At the AM05 level, orthorhombic Cr3B4 in Immm shows a total spin moment of 0.00 μB per formula unit.
At the B3LYP level, trigonal Ba7PdTa16O48 in P31m (remark: the magnetic order is undecided) shows a total magnetic moment per formula unit of 2.00 μB.